DFT results

* cubic Rb₂TiF₆, (331) facet, outermost layer 2 F, subsurface RbF, from the bulk band edges: r²SCAN surface electron affinity 3.37 eV
* Bi₂MnSe₄ [C2/m, no. 12], (001) facet, outermost layer Se, subsurface Bi, from the bulk band edges: r²SCAN+rVV10 surface electron affinity 3.85 eV
* Ba₄GeSiS₈ [Pmc2₁, no. 26], (010) facet, outermost layer Ba, subsurface 2 S, from the bulk band edges: HSE06 surface electron affinity 1.62 eV
* AgIn₂AsS₂ [I4̄m2, no. 119], (001) facet, outermost layer half a plane of Ag, subsurface S, from the bulk band edges: r²SCAN+rVV10 surface electron affinity 5.15 eV
* GaAl₇N₈ [Cm, no. 8], (021) facet, outermost layer GaAl₃N₄, subsurface Al₄N₄, from the bulk band edges: r²SCAN surface electron affinity 1.69 eV
* cubic perovskite SrSiO₃, (210) facet, outermost layer half a plane of SrO, subsurface SiO₂, from the bulk band edges: HSE06 surface electron affinity 1.09 eV
* BaCu₂GeS₄ [P3₁21, no. 152], (101̄0) facet, outermost layer S, subsurface Cu, S and BaGe, from the bulk band edges: r²SCAN surface electron affinity 3.25 eV
* C₁₂H₁₀N₂O₄SZn [C2/c, no. 15], (010) facet, outermost layer 2 O, subsurface S, 2 O, half a plane of H, Zn, C₂H₂, C₂N₂ and C₄H₂, from the bulk band edges: HSE06 surface electron affinity 5.98 eV
* Cs₅CuSb₂ [R3̄m, no. 166], (112̄0) facet, film thickness 9.5 Å: r²SCAN+rVV10 surface electron affinity 1.91 eV
* Ag₃TaTe₂Se₂ [Cmm2, no. 35], (001) facet, outermost layer half a plane of Ag, subsurface 2 Te, from the bulk band edges: r²SCAN+rVV10 surface electron affinity 3.04 eV
* HfS₂Cl₂ [C2/m, no. 12], nanosheet, 2L: vdW-DF3-opt2 surface electron affinity 4.51 eV
* marcasite-type RuAs₂, (010) facet, outermost layer As, subsurface Ru, from the bulk band edges: r²SCAN surface electron affinity 5.01 eV
* BaAl2S4, (100) film, about 8 Å thick (on the ordered crystal's own axes), with Se for the outermost S: optB88-vdW electron affinity 3.19 eV
* NiGa2O4 [Imma], (011) surface, ending in half a plane of Ni2Ga over O, from the bulk band edges: HSE06 surface electron affinity 2.63 eV
* clinopyroxene MgGeO₃ [C2/c, no. 15], (001) facet, outermost layer O, subsurface 2 O, from the bulk band edges: HSE06 surface electron affinity 3.69 eV
* Ba₂Sb₂O₇ [Imma, no. 74], (110) facet, outermost layer half a plane of O, subsurface O and 2 O, from the bulk band edges: r²SCAN surface electron affinity 4.21 eV
* Ag2GaAlSe4 [I-4], (101) surface, ending in Se over Al, from the bulk band edges: r²SCAN+rVV10 surface electron affinity 4.61 eV
* rhombohedral B₄C, (0001) facet, outermost layer half a plane of C, subsurface 3 B, from the bulk band edges: r²SCAN surface electron affinity 4.43 eV
* Ca₂ZrSi₄O₁₂ [P2₁/m, no. 11], (001) facet, outermost layer O, subsurface 2 O, from the bulk band edges: r²SCAN surface electron affinity 1.45 eV
* MgP4 [P21/c], (100) surface, ending in half a plane of Mg over P, from the bulk band edges: r²SCAN surface electron affinity 3.31 eV
* K2Na(NH2)3 [P42/m], (100) surface, ending in 2 H over 2 H, 2 N, 2 H, NaN (out of NaNH2) and 4 K, from the bulk band edges: HSE06 surface electron affinity 2.10 eV
* Mg₂GaSbN₄ [Pmn2₁, no. 31], (010) facet, outermost layer Mg₂N₂, subsurface GaSbN₂, from the bulk band edges: r²SCAN surface electron affinity 3.19 eV
* MgCdZnS₃ [P6₃mc, no. 186], (101̄0) facet, film thickness 6.9 Å: r²SCAN surface electron affinity 3.91 eV
* SrCuBiSe3 [P21/m], (010) surface, 4.1 Å film: optB88-vdW surface electron affinity 3.42 eV